Simulation summary

1. monoclinic SrLaMnTaO6 (Pc): r²SCAN+U and HSE06 (remark: signs depend on the cell's orientation) piezoelectric matrix element d11 (strain-charge form) -1.5 pC/N, piezoelectric matrix element d12 (strain-charge form) 0.5 pC/N, piezoelectric matrix element d13 (strain-charge form) 0.1 pC/N, piezoelectric matrix element d15 (strain-charge form) 2.4 pC/N, piezoelectric matrix element d24 (strain-charge form) -4.0 pC/N, piezoelectric matrix element d26 (strain-charge form) -2.9 pC/N
2. zinc-blende GaN: r²SCAN (remark: signs depend on the cell's orientation) piezoelectric matrix element d14 (strain-charge form) 2.2 pC/N
3. tetragonal MgMnSe2 (P-4m2): r²SCAN+rVV10 and HSE06 (remark: signs depend on the cell's orientation) piezoelectric matrix element d15 (strain-charge form) -8.8 pC/N, piezoelectric matrix element d31 (strain-charge form) -3.5 pC/N
4. tetragonal Zn4MnTe4Se (I-4): r²SCAN+rVV10 and PBEsol+U (remark: signs depend on the cell's orientation) piezoelectric matrix element d14 (strain-charge form) -1.1 pC/N, piezoelectric matrix element d15 (strain-charge form) -0.6 pC/N, piezoelectric matrix element d31 (strain-charge form) -0.2 pC/N, piezoelectric matrix element d36 (strain-charge form) -1.1 pC/N